[r²SCAN] Sn₅P₃F₂ [R-3m]: D_calc = 5.35 g/cm3, energy relative to competing phases = 128 meV per atom, E_coh = 3.43 eV atom⁻¹, density of states at the Fermi level = 0.24 per eV per atom
[GGA-PBE] lithium hexafluoroantimonate (LiSbF₆) [P4₂/m]: D_calc = 2.90 g/cm3, energy relative to competing phases = 19 meV per atom, E_coh = 3.89 eV atom⁻¹
[r²SCAN] RhFe₇N₂ [Fm-3m]: D_calc = 7.82 g/cm3, energy relative to competing phases = 32 meV per atom, E_coh = 4.86 eV atom⁻¹, density of states at the Fermi level = 0.56 per eV per atom
[r²SCAN] MgCaK₂H₆ [Fm-3m]: D_calc = 1.65 g/cm3, energy relative to competing phases = 32 meV per atom, E_coh = 2.37 eV atom⁻¹
[r²SCAN] TiGdTeI₅ [P1]: D_calc = 4.89 g/cm3, energy relative to competing phases = 84 meV per atom, E_coh = 3.32 eV atom⁻¹
[r²SCAN] PbCs₃F₅ [P6₃mc]: D_calc = 4.60 g/cm3, energy relative to competing phases = 42 meV per atom, E_coh = 3.76 eV atom⁻¹
[r²SCAN+rVV10] InLi₄I₅ [I4/m]: D_calc = 4.28 g/cm3, energy relative to competing phases = 55 meV per atom, E_coh = 2.78 eV atom⁻¹
[r²SCAN+rVV10] BiK₃F₆ [P2₁/c]: D_calc = 3.89 g/cm3, E_coh = 3.93 eV atom⁻¹
[r²SCAN] RuYH₃ [Pm-3m]: D_calc = 6.67 g/cm3, energy relative to competing phases = 69 meV per atom, E_coh = 3.99 eV atom⁻¹, density of states at the Fermi level = 0.32 per eV per atom
[r²SCAN] tantalum dioxide (TaO₂) [I4₁/amd]: D_calc = 10.04 g/cm3, energy relative to competing phases = 113 meV per atom, E_coh = 7.32 eV atom⁻¹, density of states at the Fermi level = 0.21 per eV per atom; vs observed: TaO2 (tetragonal, P42/mnm): density = 10 g/cm³ (298 K)
[r²SCAN] Pb2ZnTeO6 [Fm-3m]: D_calc = 9.11 g/cm3, energy relative to competing phases = 42 meV per atom, E_coh = 3.93 eV atom⁻¹
[r²SCAN+rVV10] CuBa₂O₂Br [R-3m]: D_calc = 4.85 g/cm3, energy relative to competing phases = -6 meV per atom, E_coh = 4.90 eV atom⁻¹
[r²SCAN] CoMnAs [P6₃/mmc]: D_calc = 7.83 g/cm3, energy relative to competing phases = 191 meV per atom, E_coh = 3.75 eV atom⁻¹, density of states at the Fermi level = 0.45 per eV per atom
[GGA-PBEsol] ordered In₀.₅Ga₀.₅N [I-42d]: D_calc = 6.647 g/cm3, average nearest-neighbour interatomic distance = 2.006 Å, lattice parameter along the a axis = 4.763 Å, cell length c = 9.362 Å, average nearest-neighbor distance at the 4-coordinate In site = 2.155 Å
[r²SCAN+U] MoFeMg₂O₆ [P1]: D_calc = 4.62 g/cm3
[GGA-PBEsol] ZrNb₂C [P6₃/mmc]: D_calc = 7.516 g/cm3, average nearest-neighbour interatomic distance = 2.408 Å, lattice parameter along the a axis = 3.106 Å, cell length c = 15.29 Å, average nearest-neighbor distance at the 12-coordinate Zr site = 3.128 Å
[r²SCAN+rVV10] Th2Se3S [P-62m]: D_calc = 8.32 g/cm3, energy relative to competing phases = 14 meV per atom, E_coh = 6.11 eV atom⁻¹
[r²SCAN+rVV10] ordered LuMg₀.₅Cd₁.₅ [Pmm2]: D_calc = 8.57 g/cm3, energy relative to competing phases = 57 meV per atom, E_coh = 2.74 eV atom⁻¹, density of states at the Fermi level = 0.62 per eV per atom
[r²SCAN] ZnAgLuS₃ [R3m]: D_calc = 5.51 g/cm3, energy relative to competing phases = 20 meV per atom, E_coh = 4.24 eV atom⁻¹
[r²SCAN] Be₃Ir [I4/mmm]: D_calc = 9.47 g/cm3, E_coh = 5.10 eV atom⁻¹, density of states at the Fermi level = 0.24 per eV per atom
[r²SCAN+rVV10] Zr₆MnI₁₂ [R-3]: D_calc = 5.52 g/cm3, energy relative to competing phases = -20 meV per atom, E_coh = 4.00 eV atom⁻¹, density of states at the Fermi level = 0.34 per eV per atom
[r²SCAN] thallium lead iodide (TlPbI₃) [R-3]: D_calc = 5.57 g/cm3, energy relative to competing phases = 22 meV per atom, E_coh = 2.48 eV atom⁻¹; vs observed: TlPbI3 (Cmcm): density = 6.6 g/cm³ (measured density)
[r²SCAN] Th₂CN [R-3m]: D_calc = 11.05 g/cm3, energy relative to competing phases = -21 meV per atom, E_coh = 7.17 eV atom⁻¹, density of states at the Fermi level = 0.31 per eV per atom
[r²SCAN] Au₅Ca [P6/mmm]: D_calc = 13.75 g/cm3, energy relative to competing phases = 10 meV per atom, E_coh = 3.63 eV atom⁻¹, density of states at the Fermi level = 0.29 per eV per atom
[r²SCAN] MoV₃P₄ [P6₃/mmc]: D_calc = 5.48 g/cm3, energy relative to competing phases = -1 meV per atom, E_coh = 5.02 eV atom⁻¹, density of states at the Fermi level = 0.36 per eV per atom
[r²SCAN+rVV10] ordered W₀.₅Mo₀.₅O₃ [P2₁]: D_calc = 6.15 g/cm3, energy relative to competing phases = 0 meV per atom, E_coh = 6.15 eV atom⁻¹
[r²SCAN+rVV10] Mn₄RbAsSe₃ [Cmcm]: D_calc = 4.16 g/cm3, energy relative to competing phases = 40 meV per atom, E_coh = 3.75 eV atom⁻¹
[r²SCAN] Ga₂Ba [Imma]: D_calc = 5.93 g/cm3, E_coh = 3.11 eV atom⁻¹, density of states at the Fermi level = 0.15 per eV per atom
[r²SCAN+rVV10] LiCuNi2O6 [R3]: D_calc = 5.42 g/cm3, energy relative to competing phases = 57 meV per atom, E_coh = 4.35 eV atom⁻¹
[r²SCAN] orthorhombic BaF2 [Pnma]: D_calc = 5.43 g/cm3, E_coh = 5.43 eV atom⁻¹; vs observed: density = 5.409 g/cm³ (orthorhombic); BaF2 (Fm-3m): cohesive energy = 5.297 eV per atom
[r²SCAN+U] nickel metavanadate (NiV₂O₆) [C2/c]: D_calc = 3.61 g/cm3
[r²SCAN] SnBaLi₂S₄ [I-42m]: D_calc = 3.45 g/cm3, energy relative to competing phases = -38 meV per atom, E_coh = 3.99 eV atom⁻¹; vs observed: density = 3.52 g/cm³ (tetragonal, calculated from X-ray cell)